DFT-r2SCAN gives the yttrium nickel sulfide Y₅NiS₄ (C2/m, No. 12) a states at the Fermi level per eV per atom of its element (Y 4d) of 0.73, a states at the Fermi level per eV per atom of its element (Ni 3d) of 0.24 and a states at the Fermi level per eV per atom of its element (S 3p) of 0.076. DFT-r2SCAN gives AuAs3 (Pmm2) a states at the Fermi level per eV per atom of its element (Au 5d) of 0.14, a states at the Fermi level per eV per atom of its element (As 4s) of 0.032 and a states at the Fermi level per eV per atom of its element (As 4p) of 0.30. r2SCAN+rVV10 predicts that Ca3In3SnBi2 (P-62m) has a states at the Fermi level per eV per atom of its element (Bi 6p) of 0.25. DFT-r2SCAN gives Pd₃Au intermetallic (I4/mmm, No. 139) a states at the Fermi level per eV per atom of its element (Pd 4d) of 1.37 and a states at the Fermi level per eV per atom of its element (Au 5d) of 0.32.